{"compound": "Fe₈Co", "space_group": "I4/mmm", "method": "r2SCAN", "rms displacement along one axis at 298 K (Fe) [Å]": 0.067, "rms displacement along one axis at 298 K (Co) [Å]": 0.064}
{"compound": "CaGa₂As₂(101̄4)/AgCl(100) heterojunction", "method": "r²SCAN+rVV10 with HSE06 band edges", "valence offset (film less substrate) [eV]": 2.72, "conduction offset (film less substrate) [eV]": 0.76}
{"compound": "SrBiO₂Br", "space_group": "Cmcm", "system": "Sn_Bi", "method": "r²SCAN with HSE06 band edges", "zero phonon line (electron capture at charge 0) [eV]": 2.17, "relaxation energy (electron capture at charge 0) [eV]": 1.05, "mean phonon energy (electron capture at charge 0) [meV]": 49, "lower bound on the Huang Rhys factor (electron capture at charge 0)": 21.6, "classical barrier to nonradiative capture (electron capture at charge 0) [eV]": 0.29, "emission peak if radiative (electron capture at charge 0) [eV]": 1.11}
{"compound": "Au₃Pd₂In", "space_group": "P6̄m2", "system": "at the lattice parameters of Au₃Ag₂In", "method": "PBEsol", "density of states within about 0.2 eV of the Fermi level [states/eV per atom]": 0.455, "Drude plasma energy (mean over directions) [eV]": 6.349, "Drude plasma energy (in the basal plane) [eV]": 6.618, "Drude plasma energy (along c) [eV]": 5.774, "resistivity times mean free path, ρλ (mean over directions) [10⁻¹⁶ Ω m²]": 10.70, "resistivity times mean free path, ρλ (in the basal plane) [10⁻¹⁶ Ω m²]": 9.310}